Compound; Space group; Functional; Result
orthorhombic VCu3Se2S2; #35; MACE-MPA-0+D3(BJ) (machine-learned potential); "unit cell volume 315.3 Å³; number of formula units Z 2; volume per atom 19.70 Å³"
YbTe; Fm-3m; BEEF-vdW; "unit cell volume 263.7 Å³; number of formula units Z 4"
trigonal BaAt2; #164; PET-MAD-S 1.6+D3(BJ) (machine-learned potential); "unit cell volume 169.0 Å³; number of atoms in the cell 3"
Zn4InGaMg2; P-1; r²SCAN; "unit cell volume (8 atoms) 143.1 Å³; volume per atom 17.89 Å³"
orthorhombic Ge2Si; #74; GFN1-xTB (tight binding); unit cell volume (Z = 4) 281.7 Å³
monoclinic Ga2Sc3N5; #12; GGA-PBE; "unit cell volume 217.7 Å³; number of formula units Z 2"
wadsleyite (dimagnesium silicate); #74; r²SCAN; "unit cell volume 537.9 Å³; number of formula units Z 8"
rhombohedral Pb4SSe2Te; #160; LDA; unit cell volume (hexagonal axes, 24 atoms) 661.3 Å³
hexagonal TiNbSi; #189; BLYP; unit cell volume (9 atoms) 149.6 Å³
tetragonal CaBaB4C4; #125; r²SCAN; "unit cell volume 238.0 Å³; number of atoms in the cell 20; volume per atom 11.90 Å³"
tetragonal BiAgOSe; #129; MACE-MPA-0 (machine-learned potential); "unit cell volume 156.0 Å³; number of formula units Z 2; volume per atom 19.50 Å³"
SrCoS2; P4/nmm; GGA-PBEsol; "unit cell volume 148.9 Å³; number of formula units Z 2"
Ni5CdP; P4/mmm; HSE; "unit cell volume 84.74 Å³; number of formula units Z 1"
KO4I; F-43m; MACE-MPA-0 (machine-learned potential); unit cell volume (24 atoms) 575.2 Å³
orthorhombic CdRbKCl2Br2; #63; r²SCAN; "unit cell volume (28 atoms) 912.6 Å³; volume per atom 32.59 Å³"
Y6C2N; C2/m; r2SCAN+rVV10; "unit cell volume (Z = 2) 398.5 Å³; volume per atom 22.14 Å³"
hcp platinum; -; LDA; "unit cell volume (2 atoms) 29.90 Å³; volume per atom 14.95 Å³"
bcc vanadium metal; -; PET-OMAD-S (machine-learned potential); unit cell volume (2 atoms) 25.88 Å³
Al2PAs; Pmn21; GGA-PBEsol; "unit cell volume 172.9 Å³; number of formula units Z 2"
orthorhombic Pd3TiMg2; #65; r²SCAN; unit cell volume (24 atoms) 379.9 Å³
hexagonal SnV4GeC2; #187; r²SCAN; "unit cell volume 100.6 Å³; number of atoms in the cell 8"
cubic AuSrBaAs; #216; HSE; unit cell volume (16 atoms) 478.7 Å³
rhombohedral Li6OF4; #166; r2SCAN+rVV10; "unit cell volume (hexagonal axes, 33 atoms) 295.7 Å³; volume per atom 8.960 Å³"
monoclinic InSeS; #12; vdW-DF2; "unit cell volume (12 atoms) 320.2 Å³; volume per atom 26.69 Å³"